First-principles data

Bi₄As₂Te₃ in No. 164 | r2SCAN+D3(BJ) | electron effective mass m*: 0.10 m_e
Cu2CrSiSe4 in Pmn21, +3.6% biaxial strain in the (100) plane, other dimensions held | PBEsol+DMFT | largest paramagnetic-state d-shell local moment at long times: 4.566 μ_B | maximum equal-time d-shell moment: 4.619 μ_B